When IrSbTe [P213] is calculated with r²SCAN, the bandgap temperature coefficient dE_g/dT at 300 K is -0.27 meV/K, the energy gap shift due to zero-point motion is -38 meV, the ΔE_g at 300 K relative to the static-lattice gap is -96 meV, the band gap shift ΔE_g at 300 K relative to 0 K is -58 meV and the Tr(ε_∞)/3 is 17.80.